Calculations on the (100) surface of BaYInO4 (space group Pca21) with r2SCAN yield a surface formation energy of 0.70 J m-2.
Calculations on the (110) surface of ScHfRuCo (space group F-43m) (8.9 Å film) with optB86b-vdW (remark: doubtful: it includes the strain energy of another functional's geometry) yield a surface formation energy of 2.30 J m-2.
With BEEF-vdW, we obtain for the (110) surface of CoCuInBi (space group Pmc21) (16.1 Å film) (remark: doubtful: it includes the strain energy of another functional's geometry) a surface formation energy of 0.58 J m-2.
Calculations on the (010) surface plane of M'-TaGdO₄ with r²SCAN+rVV10 yield a surface formation energy of 1.02 J m-2.
Calculations on the (010) surface plane of BPH₆ (space group Pmn2₁) with r²SCAN+rVV10 yield a surface formation energy of 0.11 J m-2.
Calculations on the (101) surface plane of Mg₂BaSi₂ (space group I4/mmm) (terminated by half a plane of Ba, with Mg beneath) with r2SCAN yield a surface formation energy of 0.87 J m-2.
Calculations on the (103) surface plane of NbTi₂Sb (space group P4/mmm) with PBEsol yield a surface formation energy of 1.80 J m-2.
With PBEsol, we obtain for the (01-12) surface plane of RuFe₃Y₂ (space group R-3m) a surface formation energy of 1.99 J m-2.